Simulation summary

* Ag$_{2}$O$_{3}$ (disilver trioxide) (Fdd2): PBEsol unit-cell volume 493.1 Å³, number of atoms in the cell 40
* Co2 Fe4 Mn1 Ni3 (P4mm): PBE unit-cell volume 111.2 Å³, number of atoms in the cell 10
* CuScS2 (I-42d): HSEsol unit-cell volume (16 atoms) 329.3 Å³
* Al1 Y1 Zn11 (C2/m): r²SCAN unit-cell volume (26 atoms) 397.3 Å³, volume per atom 15.28 Å³
* Ru1 S1 Sb1 (P2$_{1}$/c): PBEsol unit-cell volume (12 atoms) 216.6 Å³
* AlTi4N3 (P63/mmc): r²SCAN unit-cell volume 180.0 Å³, number of atoms in the cell 16, volume per atom 11.25 Å³
* MgAl2GeO6 (P-3m1): HSE06+D3 unit-cell volume (10 atoms) 105.3 Å³
* vacancy-ordered double perovskite rubidium hexabromopalladate: r²SCAN+D3(BJ)-ATM unit-cell volume (Z = 4) 1116 Å³, volume per atom 30.99 Å³
* Mo1 Nb14 Pd1 (P4/mmm): r²SCAN unit-cell volume (Z = 1) 281.4 Å³
* Br1 Cl1 H2 O2 Sr2 (P3m1): HSE06 unit-cell volume 156.5 Å³, number of atoms in the cell 8
* Co6 Ge6 Sc1 (P6/mmm): LDA unit-cell volume (13 atoms) 162.1 Å³
* Sn1 Ti3 (Pm$\bar{3}$n): r²SCAN unit-cell volume (8 atoms) 143.3 Å³